Calculated properties

crystal & space group & functional & average imaginary part of the interband relative permittivity (800–2500 nm) \\
\hline
rhombohedral Y8As3PSe3 & R-3m, rhombohedral & r2SCAN+rVV10 & 16 \\
tetragonal BaZn2AlSn & I4mm, tetragonal & r2SCAN meta-GGA & 24 \\
La5Ru2Bi & I4/mcm & r2SCAN meta-GGA & 30 \\
orthorhombic Mg2RuRhAs2 & Ibam, orthorhombic & r2SCAN meta-GGA & 22 \\
monoclinic ZrPd2Pt8 & C2/m, monoclinic & r2SCAN meta-GGA & 79 \\
orthorhombic WMo & Cmmm, orthorhombic & r2SCAN meta-GGA & 20 \\
W4Mn3 & P6/mmm & r2SCAN meta-GGA & 63 \\
WCrCo2 & P4/mmm & r2SCAN meta-GGA & 51 \\
tetragonal ErCoGa5 & P4/mmm, tetragonal & r2SCAN meta-GGA & 29 \\
hexagonal Sc3NiIn & P63/mmc, hexagonal & r2SCAN meta-GGA & 32 \\
monoclinic WRu2 & C2/m, monoclinic & r2SCAN meta-GGA & 62 \\
Pd2ZrIn & P63/mmc & r2SCAN meta-GGA & 22 \\
tetragonal Ru2RhPt & P4mm, tetragonal & r2SCAN meta-GGA & 91 \\
La2Ru5Si4 & Fmmm & r2SCAN meta-GGA & 29 \\
tetragonal TiRhPdZn & I-4m2, tetragonal & r2SCAN meta-GGA & 28 \\
NbPd14Sb & P4/mmm & r2SCAN meta-GGA & 58 \\
tetragonal Ti5Ru4Ir & P4/mmm, tetragonal & r2SCAN meta-GGA & 24 \\
tetragonal Rh2TaGe & I4/mmm, tetragonal & r2SCAN meta-GGA & 27 \\
ScIrSi & P-62m & r2SCAN meta-GGA & 20 \\
Pd3AuGa4 & R3 & r2SCAN meta-GGA & 23 \\
orthorhombic Sr2PdPtSn4 & Amm2, orthorhombic & r2SCAN meta-GGA & 20 \\